Simulation summary

| Formula | Symmetry | Method | Result |
|---|---|---|---|
| Sc2NbPd9 | No. 123 | r²SCAN | shortest Nb–Pd distance 2.75 Å; NN Pd–Pd separation 2.75 Å; shortest Sc–Pd distance 2.77 Å |
| MnRuRhGe | No. 216 | r²SCAN | shortest Mn–Rh distance 2.60 Å; shortest Mn–Ru distance 2.60 Å; shortest Ru–Ge distance 2.60 Å |
| MgPd14Ag | No. 38 | r²SCAN | NN Pd–Pd separation 2.75 Å; shortest Mg–Pd distance 2.76 Å; shortest Pd–Ag distance 2.77 Å |
| Rb2PbThSe4 | No. 10 | r2SCAN+rVV10 | shortest Th–Se distance 2.89 Å; shortest Pb–Se distance 3.08 Å; shortest Rb–Se distance 3.37 Å |
| MnCr2NbO8 | No. 65 | r2SCAN+U | shortest Mn–O distance 1.91 Å; shortest Cr–O distance 1.92 Å; shortest Nb–O distance 1.97 Å |
| MgAu2Zn2 | I4/mmm | r²SCAN | NN Zn–Zn separation 2.56 Å; shortest Au–Zn distance 2.66 Å; shortest Mg–Au distance 2.90 Å |
| Rb2PtCl2F4 | No. 139 | r²SCAN | shortest Pt–F distance 1.96 Å; shortest Pt–Cl distance 2.31 Å; shortest Rb–F distance 3.17 Å |
| Lu2Au2In | P4/mbm | r²SCAN | NN Au–Au separation 2.88 Å; shortest Lu–Au distance 2.88 Å; shortest Au–In distance 3.07 Å |
| Cs2MnAuS4 | No. 38 | r2SCAN+rVV10 | shortest Mn–S distance 2.29 Å; shortest Au–S distance 2.36 Å; shortest Cs–S distance 3.44 Å |
| LiPbMnO4 | No. 74 | r2SCAN+U | shortest Li–O distance 1.93 Å; shortest Mn–O distance 1.96 Å; shortest Pb–O distance 2.15 Å |
| Zr5Si2Bi2 | No. 64 | r²SCAN | NN Si–Si separation 2.53 Å; shortest Zr–Si distance 2.76 Å; shortest Zr–Bi distance 3.00 Å |
| C14H12ClCuN2O4 | No. 15 | r2SCAN+rVV10 | shortest H–C distance 1.08 Å; shortest C–O distance 1.21 Å; shortest N–C distance 1.35 Å; NN C–C separation 1.38 Å; shortest N–Cu distance 1.92 Å; shortest Cu–Cl distance 2.31 Å |
| C12H9BrClN3O4 | No. 2 | r2SCAN+rVV10 | shortest C–Cl distance 1.73 Å; shortest C–Br distance 1.88 Å |
| Ba6RhPt2Ag | No. 146 | r²SCAN | shortest Ba–Rh distance 3.06 Å; shortest Ba–Pt distance 3.16 Å; shortest Ba–Ag distance 3.38 Å |
| MnIn2F5 | No. 60 | r2SCAN+U | shortest Mn–F distance 2.11 Å; shortest In–F distance 2.22 Å |
| MgFeGaO4 | No. 74 | r2SCAN+U | shortest Mg–O distance 1.97 Å; shortest Ga–O distance 2.00 Å; shortest Fe–O distance 2.03 Å |
| K3HTe | No. 221 | r2SCAN+rVV10 | shortest K–H distance 2.65 Å; shortest K–Te distance 3.74 Å |
| CuP3O8 | No. 12 | r²SCAN | shortest P–O distance 1.48 Å; shortest Cu–O distance 1.83 Å |
| CsLiSiAs2 | No. 67 | r2SCAN+rVV10 | shortest Si–As distance 2.38 Å; shortest Li–As distance 2.43 Å; shortest Cs–As distance 3.64 Å |
| LaZn3Ga | No. 107 | r²SCAN | shortest Zn–Ga distance 2.49 Å; NN Zn–Zn separation 2.54 Å; shortest La–Ga distance 3.28 Å |
| WPd14Cu | No. 123 | r²SCAN | shortest W–Pd distance 2.68 Å; NN Pd–Pd separation 2.69 Å; shortest Pd–Cu distance 2.70 Å |
| K3LaY2Se6 | No. 12 | r2SCAN+rVV10 | shortest Y–Se distance 2.89 Å; shortest La–Se distance 3.00 Å; shortest K–Se distance 3.23 Å |
| CdI2-type titanium(IV) telluride | - | r2SCAN+rVV10 | shortest Ti–Te distance 2.77 Å |
| K3CrW2O9 | No. 164 | r2SCAN+U | shortest W–O distance 1.86 Å; shortest Cr–O distance 2.00 Å; shortest K–O distance 2.76 Å |